Calculated properties

Boltzmann equation in r2SCAN, with Te's mass set to 54 run on Sc2GeTe in R-3m, temperature: 300, mass of: Te, mass: 54.0 (remark: without scattering by electrons; metallic, and in good metals electrons carry most of the heat; the lattice part leaves out scattering by electrons, so may be too high) finished: orientation-averaged phonon thermal conductivity at 300 K from the Boltzmann transport equation using r²SCAN and a modified mass for one element = 17.00 W/m·K, r2SCAN Boltzmann-transport lattice thermal conductivity κ_l along the best-conducting direction at 300 K after mass substitution on one element = 17.93 W/m·K, smallest principal component of the lattice thermal conductivity tensor at 300 K from the Boltzmann transport equation with r²SCAN and a modified mass for one element = 15.13 W/m·K, lattice thermal conductivity anisotropy κ_max/κ_min at 300 K with one element's mass changed (BTE, r2SCAN) = 1.18, mean phonon thermal conductivity of the isotopically pure crystal at 300 K from the Boltzmann transport equation in r2SCAN, with the mass of one element altered = 18.25 W/m·K, κ_ph,a (300 K, r2SCAN BTE, modified mass for one atomic species) = 17.93 W/m·K
Boltzmann equation in r2SCAN, with Au's mass set to 107.9 run on AgBeAuSiTe4 in I-4, temperature: 300, mass of: Au, mass: 107.9 finished: orientation-averaged phonon thermal conductivity at 300 K from the Boltzmann transport equation using r²SCAN and a modified mass for one element = 0.66 W/m·K, r2SCAN Boltzmann-transport lattice thermal conductivity κ_l along the best-conducting direction at 300 K after mass substitution on one element = 0.73 W/m·K, smallest principal component of the lattice thermal conductivity tensor at 300 K from the Boltzmann transport equation with r²SCAN and a modified mass for one element = 0.54 W/m·K, lattice thermal conductivity anisotropy κ_max/κ_min at 300 K with one element's mass changed (BTE, r2SCAN) = 1.34, mean phonon thermal conductivity of the isotopically pure crystal at 300 K from the Boltzmann transport equation in r2SCAN, with the mass of one element altered = 0.67 W/m·K, mean relative phonon linewidth at 300 K (BTE, r2SCAN, one element's mass changed) = 6.54 %